First-principles data

crystal, space group, case, theory, result
Ac2O2Se, No. 62, -, DFT (PBE), mean atomic volume 22.8 Å3/atom
TlAgHgTeSe, Pnma, temperature: 600, "PET-OMat, anharmonic (SCPH), on a structure that the potential relaxed and DFT didn't", SCPH phonon free energy at 600 K using a machine learning interatomic potential -311.1 meV atom⁻¹; minimum T with no imaginary phonon modes (SCPH + MLIP) 0.0 K; anharmonicity score at 600 K for classical nuclei from SCPH with an ML potential 0.62